{"compound": "SrZrAl2Ge2", "space_group": "Imm2", "method": "PET-OMAD-S (machine-learned potential)", "cell volume V (Z = 2) [Å³]": 248.2}
{"compound": "VCrP", "space_group": "P-62m", "method": "r2SCAN", "cell volume V [Å³]": 106.1, "number of atoms in the cell": 9}
{"compound": "InNa3S2", "space_group": "Pmmm, no. 47", "method": "LDA", "cell volume V (6 atoms) [Å³]": 155.0}
{"compound": "MgHgS2", "space_group": "C2/m, no. 12", "method": "PET-OMat-S (machine-learned potential)", "cell volume V [Å³]": 199.3, "number of formula units Z": 2}
{"compound": "Sc2BC2", "space_group": "I4/mmm", "method": "r2SCAN+rVV10", "cell volume V (10 atoms) [Å³]": 117.7}
{"compound": "V2NH", "space_group": "R-3m, no. 166", "method": "r2SCAN", "cell volume V (hexagonal axes, Z = 3) [Å³]": 96.00, "volume per atom [Å³]": 8.000}
{"compound": "Hg3ZnSe4", "space_group": "R3m", "method": "r2SCAN+D4", "cell volume V (hexagonal axes, 24 atoms) [Å³]": 658.7, "volume per atom [Å³]": 27.45}
{"compound": "Na2Gd2HgO5", "space_group": "P21/m, no. 11", "method": "r2SCAN", "cell volume V [Å³]": 300.6, "number of atoms in the cell": 20, "volume per atom [Å³]": 15.03}
{"compound": "PdAl", "space_group": "P213", "method": "EAM (force field)", "cell volume V (Z = 4) [Å³]": 128.7}
{"compound": "Zr3GeO8", "space_group": "Pmmm, no. 47", "method": "vdW-DF-cx", "cell volume V (Z = 1) [Å³]": 145.7}
{"compound": "Pb3HgZn3S7", "space_group": "R3m", "method": "LDA", "cell volume V (hexagonal axes) [Å³]": 1059, "number of formula units Z": 3}
{"compound": "NaCr5Se8", "space_group": "C2/m, no. 12", "method": "r2SCAN", "cell volume V (Z = 2) [Å³]": 602.0, "volume per atom [Å³]": 21.50}
{"compound": "WO2", "space_group": "Fddd, no. 70", "method": "r2SCAN", "cell volume V [Å³]": 260.0, "number of formula units Z": 8, "volume per atom [Å³]": 10.83}
{"compound": "NbW2", "space_group": "C2/m", "method": "vdW-DF3-opt1", "cell volume V (12 atoms) [Å³]": 196.0, "volume per atom [Å³]": 16.34}
{"compound": "Y4Rh3Ge", "space_group": "Pmm2, no. 25", "method": "r2SCAN", "cell volume V (8 atoms) [Å³]": 173.2}
{"compound": "TiPd4In3", "space_group": "P4/mmm, no. 123", "method": "r2SCAN", "cell volume V [Å³]": 135.8, "number of formula units Z": 1}
{"compound": "Na6AsPS8", "space_group": "Pm", "method": "PET-MAD-S 1.6 (machine-learned potential)", "cell volume V (Z = 1) [Å³]": 421.3}
{"compound": "Ba2CdAsBi", "space_group": "Cmc21", "method": "HSE06", "cell volume V (Z = 4) [Å³]": 726.2}
{"compound": "BaLaAu4", "space_group": "P6/mmm, no. 191", "method": "r2SCAN", "cell volume V (6 atoms) [Å³]": 159.2}
{"compound": "Bi3InTa4O16", "space_group": "P1, no. 1", "method": "r2SCAN+rVV10", "cell volume V (Z = 1) [Å³]": 312.0}
{"compound": "kutnahorite (CaMn(CO3)2)", "method": "r2SCAN+U", "cell volume V (hexagonal axes) [Å³]": 337.5, "number of atoms in the cell": 30}
{"compound": "RhSbTe", "space_group": "P213, no. 198", "method": "r2SCAN+rVV10", "cell volume V [Å³]": 265.6, "number of formula units Z": 4}
{"compound": "SnSiO4", "space_group": "Pmn21, no. 31", "method": "SCAN", "cell volume V [Å³]": 118.0, "number of formula units Z": 2, "volume per atom [Å³]": 9.837}
{"compound": "ZrSi", "space_group": "Pm-3m, no. 221", "method": "optPBE-vdW", "cell volume V (Z = 1) [Å³]": 37.02}
{"compound": "MoSeTe", "space_group": "P63mc", "method": "MACE-MPA-0+D3(BJ) (machine-learned potential)", "cell volume V [Å³]": 134.2, "number of atoms in the cell": 6, "volume per atom [Å³]": 22.37}
{"compound": "CaRuCuSi2", "space_group": "I-4m2", "method": "r2SCAN", "cell volume V (Z = 2) [Å³]": 163.2}
{"compound": "K3Au3Bi2", "space_group": "C2/m, no. 12", "method": "r2SCAN+rVV10", "cell volume V (32 atoms) [Å³]": 1051, "volume per atom [Å³]": 32.85}
{"compound": "NdMg2La", "space_group": "Fm-3m, no. 225", "method": "r2SCAN", "remark": "not the ground state", "cell volume V [Å³]": 507.6, "number of atoms in the cell": 16}
{"compound": "Al2Ga2PAs3", "space_group": "Pmm2", "method": "GFN1-xTB (tight binding)", "cell volume V [Å³]": 180.0, "number of formula units Z": 1}
{"compound": "Li3La2(BO3)3", "space_group": "P21/c, no. 14", "method": "r2SCAN", "cell volume V [Å³]": 728.3, "number of formula units Z": 4}
{"compound": "BaNi2Si", "space_group": "R-3m, no. 166", "method": "HSE06", "cell volume V (hexagonal axes) [Å³]": 234.2, "number of formula units Z": 3}
{"compound": "TiTa", "space_group": "Cmmm, no. 65", "method": "PET-OMAD-S (machine-learned potential)", "cell volume V [Å³]": 67.92, "number of atoms in the cell": 4}